{"formula": "Ta2VN3", "sg": "P-6", "xc": "LDA", "cell volume (Z = 1) [Å³]": 61.71}
{"formula": "MnCr2Co3", "sg": "No. 12", "xc": "PBEsol", "conventional cell volume [Å³]": 123.8, "number of atoms in the cell": 12}
{"formula": "MgHg3S4", "sg": "P-43m", "xc": "r2SCAN+rVV10", "cell volume [Å³]": 198.2, "number of formula units Z": 1}
{"formula": "IrAg", "sg": "No. 187", "xc": "PET-OMat-S (machine-learned potential)", "unit-cell volume [Å³]": 31.85, "number of formula units Z": 1, "volume per atom [Å³]": 15.93}
{"formula": "CdI2-type titanium ditelluride", "xc": "r2SCAN+D4", "unit cell volume [Å³]": 83.07, "number of formula units Z": 1, "volume per atom [Å³]": 27.69}
{"formula": "Al3P2N", "sg": "No. 115", "xc": "r2SCAN+D4", "unit-cell volume [Å³]": 195.5, "number of atoms in the cell": 12, "volume per atom [Å³]": 16.29}
{"formula": "FeB-type titanium monoboride", "xc": "B3LYP", "unit cell volume (8 atoms) [Å³]": 85.28, "volume per atom [Å³]": 10.66}
{"formula": "Ru2FeV", "sg": "No. 225", "xc": "PBE", "conventional cell volume (16 atoms) [Å³]": 213.9, "volume per atom [Å³]": 13.37}
{"formula": "Ga2AlP2As", "sg": "No. 156", "xc": "PBE", "volume of the conventional unit cell [Å³]": 130.6, "number of atoms in the cell": 6, "volume per atom [Å³]": 21.77}
{"formula": "Pt2Al3", "sg": "P-3m1", "xc": "r2SCAN", "cell volume (5 atoms) [Å³]": 79.70}
{"formula": "TaTe2 (tantalum ditelluride)", "sg": "No. 187", "xc": "r2SCAN+D3(BJ)", "cell volume V [Å³]": 323.6, "number of atoms in the cell": 12, "volume per atom [Å³]": 26.97}
{"formula": "TlCdBiCl6", "sg": "No. 149", "xc": "HSE06", "unit-cell volume (Z = 1) [Å³]": 300.9}
{"formula": "chalcopyrite zinc tin arsenide", "xc": "PET-OMAD-S (machine-learned potential)", "unit cell volume [Å³]": 401.0, "number of formula units Z": 4}
{"formula": "Hf3Ni3Sb4", "sg": "I-43d", "xc": "PBE", "cell volume V [Å³]": 754.4, "number of atoms in the cell": 40}
{"formula": "KLaSiCO6", "sg": "Pmn21", "xc": "SevenNet-0 (machine-learned potential)", "volume of the unit cell (Z = 2) [Å³]": 314.8}
{"formula": "CuAlO2", "sg": "Pna21", "xc": "PBEsol", "unit cell volume (Z = 4) [Å³]": 174.5}
{"formula": "ordered Hf0.25Zr0.75O2", "sg": "No. 65", "xc": "PBEsol", "volume of the conventional unit cell [Å³]": 303.2, "number of atoms in the cell": 24, "volume per atom [Å³]": 12.63}
{"formula": "Zn4SeS3", "sg": "No. 215", "xc": "PBEsol", "volume of the unit cell [Å³]": 159.6, "number of formula units Z": 1}
{"formula": "Pd7AsP2", "sg": "No. 139", "xc": "r2SCAN", "cell volume V (Z = 2) [Å³]": 304.8}
{"formula": "Rb2Cu2ZrS4", "sg": "No. 12", "xc": "HSE06", "volume of the conventional unit cell [Å³]": 398.9, "number of atoms in the cell": 18, "volume per atom [Å³]": 22.16}
{"formula": "Ca2H2BrI", "sg": "No. 99", "xc": "PBEsol", "unit-cell volume [Å³]": 126.0, "number of formula units Z": 1}
{"formula": "ZrN (zirconium nitride)", "sg": "No. 189", "xc": "MS0", "cell volume V [Å³]": 78.98, "number of atoms in the cell": 6}
{"formula": "Ti3SiO", "sg": "No. 221", "xc": "MS-B86bl", "cell volume (5 atoms) [Å³]": 67.45}
{"formula": "Rb2BeF4 (rubidium tetrafluoroberyllate)", "sg": "No. 227", "xc": "PBE", "volume of the unit cell (Z = 8) [Å³]": 975.5}
{"formula": "Cu2SiSSe2", "sg": "Cmc21", "xc": "PBEsol", "cell volume V (Z = 4) [Å³]": 461.4, "volume per atom [Å³]": 19.22}
{"formula": "LiBe5NOF12", "sg": "No. 5", "xc": "r2SCAN+D3", "unit-cell volume [Å³]": 1455, "number of formula units Z": 4}
{"formula": "La2Rh", "sg": "No. 58", "xc": "PBEsol", "unit cell volume [Å³]": 187.7, "number of formula units Z": 2}
{"formula": "Ta5N6", "sg": "No. 193", "xc": "r2SCAN", "unit cell volume [Å³]": 242.7, "number of formula units Z": 2}
{"formula": "GaAlNP", "sg": "No. 160", "xc": "TM", "cell volume V (hexagonal axes) [Å³]": 185.0, "number of atoms in the cell": 12}
{"formula": "BaSrSn6", "sg": "No. 225", "xc": "PBE", "volume of the unit cell [Å³]": 959.6, "number of formula units Z": 4}
{"formula": "BaSnF4 (barium tetrafluorostannate)", "sg": "No. 129", "xc": "PBE+D3(BJ)", "volume of the conventional unit cell [Å³]": 210.8, "number of atoms in the cell": 12}
{"formula": "Fe5Al3", "sg": "No. 229", "xc": "r2SCAN", "unit cell volume [Å³]": 199.7, "number of formula units Z": 2}